Computed values

NiCu4Zn4 (space group I4/mmm) / r2SCAN / EFG tensor eigenvalue V_zz for Ni: -1.90 ×10²¹ V/m² / EFG asymmetry parameter η at the Ni site: 0.00 / absolute value of the nuclear quadrupole coupling constant of nickel: 7.43 MHz / highest ν_NQR(Ni): 3.72 MHz / EFG tensor eigenvalue V_zz for Cu: 1.87 ×10²¹ V/m² / EFG asymmetry parameter η at the Cu site: 0.13
MoSi (space group P2_13, No. 198) / r2SCAN / EFG tensor eigenvalue V_zz for Mo: -3.50 ×10²¹ V/m² / EFG asymmetry parameter η at the Mo site: 0.00 / absolute value of the nuclear quadrupole coupling constant of molybdenum: 1.86 MHz / highest ν_NQR(Mo): 0.559 MHz / EFG tensor eigenvalue V_zz for Si: -3.26 ×10²¹ V/m² / EFG asymmetry parameter η at the Si site: 0.00